monoclinic Cu2SnTe3 [P21/m] by r2SCAN+D3(BJ) (remark: doubtful: it includes the strain energy of another functional's geometry) -> E_f 0.0 eV atom⁻¹ [experimental value: Cu2SnTe3 (phase not stated): formation enthalpy = -118.7 kJ/mol (298 K, EMF)]
triclinic Mn(H2PO4)2·4H2O [P-1] by r2SCAN+U+rVV10 -> number of 3d electrons per manganese atom in filled states 5.2, centre of gravity of the occupied Mn 3d states with respect to the top of the valence band -1.66 eV, number of 1s electrons per hydrogen atom in filled states 0.4, centre of gravity of the occupied H 1s states with respect to the top of the valence band -8.27 eV, number of 3p electrons per phosphorus atom in filled states 1.1, centre of gravity of the occupied P 3p states with respect to the top of the valence band -6.81 eV
tetragonal Cs2CdSnO4 [I-4] by DFT-r2SCAN -> V/N 21 Å³/atom
tetragonal Cs2CdCl2Br2 [I4/mmm] by PET-OMat-S+D3(BJ) (machine-learned potential) -> lowest zone-centre optic mode frequency (negative when imaginary) 37.36 1/cm
AlInN2(010) [wurtzite (10-10)] covered by MnPd(101) by r2SCAN+rVV10 -> minimum atom–atom distance between film and substrate 2.00 Å, interface dipole barrier 0.39 eV
Rh(001) on MgO(001) (rock salt structure) by r2SCAN+rVV10 (remark: this method failed a lab check: a work of adhesion's change between two substrates) -> work of separation 1.11 J m-2, W_ad (capped at 2γ_metal) 1.11 J m-2, wetting angle θ 130 degrees
weberite-type La3NbO7 [Pnma], biaxially strained by -2.4% in the (100) plane by PET-OMat-S (machine-learned potential) -> energy difference ΔE with respect to the unstrained lattice 10.82 meV per atom, mean in-plane normal stress in the tension-positive convention -4.636 GPa
monoclinic GeSiS3 [P21/c], S-on-Si antisite (SSi) by r2SCAN+rVV10 with HSE06 band edges -> (+/2+) defect level above the top of the valence band 0.37 eV, (+/2+) defect level below the bottom of the conduction band 2.53 eV, (0/+) defect level above the top of the valence band 0.63 eV, (0/+) defect level below the bottom of the conduction band 2.27 eV, (2-/-) defect level above the top of the valence band 1.60 eV, (2-/-) defect level below the bottom of the conduction band 1.30 eV
hexagonal ErV6Sn6 [P6/mmm] by DFT-r2SCAN -> electronic DOS at the Fermi energy 0.30 per eV per atom
CrV2O7 [Pa-3] by r2SCAN+U -> dE_g/dP 20.8 meV/GPa, theoretical slope of E_g versus the natural logarithm of volume -1.16 eV, logarithmic volume derivative of the magnetic moment 0.61, B 56.0 GPa
trigonal Mg2Al2Se4S [P-3m1], T/K = 300 by r2SCAN+rVV10 -> median speed of heat-carrying phonons along the lowest-κ direction 1.3 km/s, median relaxation time of heat-carrying phonons along the lowest-κ direction 58 ps
orthorhombic CaSnO3, Sn self-interstitial (Sn_i), defect formation energy minimized over growth conditions by r2SCAN with HSE06 band edges (remark: further charges may be stable) -> charge-state +4 formation energy (E_F at the VB maximum) -4.66 eV, charge-state +2 formation energy (E_F at the VB maximum) 0.01 eV, charge-state +1 formation energy (E_F at the VB maximum) 4.10 eV, charge-state 0 formation energy (E_F at the VB maximum) 8.27 eV
trigonal IrAg2CuAl4 [P3m1] by PET-OMat-S (machine-learned potential) -> second-order elastic constant C44 25.12 GPa, ν_H 0.383, polycrystalline P-wave velocity 4.533 km/s, transverse elastic wave velocity in the polycrystal 1.977 km/s, θ_D from elastic constants 263.6 K
tetragonal In5Bi2Te(112) surface [I4/mcm] by r2SCAN+rVV10 -> surface energy σ 0.5 J m-2
orthorhombic CS2 [Cmce] by HSE06+D3 -> V/N 30 Å³/atom
C14H14CuN4O6 [P-1] by r2SCAN+rVV10 -> number of 2p electrons per nitrogen atom in filled states 3.2, centre of gravity of the occupied N 2p states with respect to the top of the valence band -4.09 eV, number of 1s electrons per hydrogen atom in filled states 0.7, centre of gravity of the occupied H 1s states with respect to the top of the valence band -5.72 eV
GdRu3B2 [P6/mmm], (10-11) surface by DFT-r2SCAN -> electron work function 4.0 eV
monoclinic Na2BeO2 [P21/c] by DFT-r2SCAN -> C44 30.6 GPa, C55 34.3 GPa, C66 25.3 GPa, C15 -13.5 GPa, C25 -6.3 GPa, C35 -8.9 GPa
LuVO4(100) covered by MoB2(01-12) by r2SCAN+rVV10 (remark: this method failed a lab check: work of separation) -> work of separation 1.76 J m-2
amorphous GeO2 by r2SCAN+rVV10 (remark: a learned potential made the glass) -> constant-volume specific heat (harmonic approximation, 500 K) 0.610 J/g·K, constant-volume specific heat (harmonic approximation, 600 K) 0.637 J/g·K
orthorhombic HfPd6Al [Amm2] by DFT-r2SCAN -> D(E) averaged from about 0.4 eV below to about 0.4 eV above E_F 0.434 states/eV per atom
rhombohedral YNiCuAl [R3m] by DFT-r2SCAN -> number of 3p electrons per aluminum atom in filled states 2.6, band center ε_3p − E_F of occupied Al states -2.89 eV
Mn2SSe2, sheet, two layers, parallel, Se over Se by DFT-r2SCAN -> electron work function 5.7 eV
C18H16ClN3O2 [P-1] by r2SCAN+rVV10 shifted to the HSE06 gap -> principal refractive index at 589 nm (23° from a) 1.69, refractive index n at 38° from [010] (λ = 589 nm) 1.77, n(589 nm) at 23° from c 2.01